In8As7P (F-43m), P 2p3/2 / HSE06 / binding energy relative to the valence band maximum 128.01 eV
Li3NbO4 (I-43m), O 1s core level / HSE06 / binding energy relative to the valence band maximum 526.33 eV